Computed values

Crystal, Space group, Method, Remark, Result
double perovskite Sr2NiTeO6, No. 12, DFT-r2SCAN, -, volume of the unit cell 247.2 Å³; number of formula units Z 2
Ru2Co3Cu5, P-6m2, DFT-PBE, -, volume of the unit cell (10 atoms) 121.6 Å³
tetragonal Ta4CN2, No. 119, DFT-PBEsol, -, volume of the unit cell 165.4 Å³; number of atoms in the cell 14; volume per atom 11.81 Å³
monoclinic Pb5HgTe6, No. 12, DFT (LDA), -, volume of the unit cell (Z = 2) 763.2 Å³
InP, I4/mcm, DFT-PBEsol, -, volume of the unit cell 321.8 Å³; number of formula units Z 8
cubic LiHo3S4, No. 221, DFT-r2SCAN, -, volume of the unit cell 161.1 Å³; number of atoms in the cell 8
orthorhombic Mn2Ni5Pt, No. 55, DFT-r2SCAN, -, volume of the unit cell 190.1 Å³; number of atoms in the cell 16
trigonal HfMo2C2N, No. 156, PET-OMat-S (machine-learned potential), -, volume of the unit cell 66.85 Å³; number of formula units Z 1
Pb3SiGe4, P3m1, DFT-PBE, -, volume of the unit cell (8 atoms) 229.1 Å³
hexagonal CaZnGa, No. 187, DFT-PBEsol, -, volume of the unit cell (3 atoms) 61.29 Å³
rhombohedral GaAlNAs, No. 160, DFT-PBE, -, "volume of the unit cell (hexagonal axes, Z = 3) 205.7 Å³"
hexagonal ordered Cd0.5Mg0.5Pt2, No. 174, SevenNet-0 (machine-learned potential), -, volume of the unit cell 98.83 Å³; number of atoms in the cell 6
tetragonal Ir5In2Ga4, No. 139, DFT-r2SCAN, -, volume of the unit cell 339.5 Å³; number of atoms in the cell 22
cubic NbO (niobium monoxide), No. 221, WC, -, volume of the unit cell 74.06 Å³; number of formula units Z 3
cubic Li3SbO4 (lithium orthoantimonate), No. 218, MACE-MPA-0 (machine-learned potential), -, volume of the unit cell (16 atoms) 186.4 Å³
CsCl-type ammonium chloride, No. 215, r²SCAN+D3, -, volume of the unit cell (6 atoms) 54.96 Å³
LaHf2Co2, I4/mmm, DFT-r2SCAN, -, volume of the unit cell 198.4 Å³; number of formula units Z 2
rhombohedral SrLaPS, No. 160, r²SCAN+SOC, -, volume of the unit cell (hexagonal axes) 337.1 Å³; number of atoms in the cell 12
YLuAl2O6, P21/c, SevenNet-l3i5 (machine-learned potential), -, volume of the unit cell 244.3 Å³; number of atoms in the cell 20
Ruddlesden-Popper strontium orthotitanate, No. 139, DFT-r2SCAN, -, volume of the unit cell 190.3 Å³; number of atoms in the cell 14
orthorhombic Ti(OH)4, No. 43, r²SCAN+U+rVV10, -, volume of the unit cell 523.4 Å³; number of formula units Z 8
Tl4CdI6, P4/mnc, DFT-PBE, -, volume of the unit cell (22 atoms) 893.2 Å³; volume per atom 40.60 Å³
CdZnTe2, Pna21, Stillinger-Weber (force field), -, volume of the unit cell 497.1 Å³; number of formula units Z 4; volume per atom 31.07 Å³
tetragonal Ti3Mn2Fe, No. 123, DFT-r2SCAN, doubtful, volume of the unit cell (Z = 1) 82.12 Å³; volume per atom 13.69 Å³
orthorhombic Zn2SeO, No. 65, DFT-PBE, -, volume of the unit cell (16 atoms) 290.3 Å³
monoclinic PdTeSe, No. 14, SevenNet-0 (machine-learned potential), doubtful: this method may have relaxed the cell to another structure than the given one, volume of the unit cell (Z = 4) 273.0 Å³
α-Cs2MoO4, Pnma, DFT-r2SCAN, -, volume of the unit cell 649.6 Å³; number of atoms in the cell 28
rhombohedral TmAu3Al7, No. 167, DFT-r2SCAN, -, volume of the unit cell (hexagonal axes) 1166 Å³; number of atoms in the cell 66
Sc7InN8, C2/m, DFT-PBE, -, volume of the unit cell 375.2 Å³; number of atoms in the cell 32; volume per atom 11.73 Å³
orthorhombic CaPtCd2, No. 63, DFT-r2SCAN, -, volume of the unit cell (16 atoms) 355.4 Å³
cubic NbNiCo4, No. 216, DFT-PBEsol, -, volume of the unit cell (Z = 4) 275.0 Å³
ScPt2Ga, P63/mmc, DFT-r2SCAN, -, volume of the unit cell (Z = 2) 136.5 Å³; volume per atom 17.06 Å³